Compound & Symmetry & System & Functional & Result \\
\hline
β-Sn2P2O7 & P-1 & - & r2SCAN shifted to the HSE06 gap & refractive index at long wavelengths 1.84; electronic permittivity 3.39; refractive index at 589 nm 1.88; birefringence at long wavelengths 0.049; birefringence at 589 nm 0.063; Abbe number 26 \\
strontium vanadium sulfide Sr$_2$VS$_4$ & Pnma, No. 62 & - & r²SCAN & field gradient Vzz (V) 4.35 ×10²¹ V/m²; field gradient's asymmetry (V) 0.46; quadrupole coupling size (V) 5.47 MHz; highest NQR line (V) 1.15 MHz \\
MgCo2B2 & Fddd & - & r²SCAN & volume 10.8 Å³ per atom \\
potassium thallium chloride KTlCl$_4$ & I4$_1$/a, No. 88 & - & r2SCAN+rVV10 & formation energy -1.42 eV per atom \\
PdNi5Te6Se2 & R3m & - & r²SCAN & lattice constant a 7.429 Å; lattice constant c 18.60 Å; density 7.416 g/cm³; mean distance to the nearest neighbour 2.465 Å; shortest distance from Pd to its first shell of neighbours 2.448 Å; longest distance from Pd to its first shell of neighbours 2.576 Å \\
Ni2FeTe3 & P21/m & - & r2SCAN+rVV10 & bulk modulus 38 GPa \\
CeReH9 & P63/mmc & - & r²SCAN & volume 8.5 Å³ per atom \\
gallium telluride GaTe & P$\bar{3}$m1, No. 164 & temperature: 600, bands: hse06, carriers: holes, doping: 19 & phonons at Γ and the response to a field (r2SCAN+rVV10) & static permittivity, as AMSET was given it 10.7; polar phonon's effective energy 25 meV \\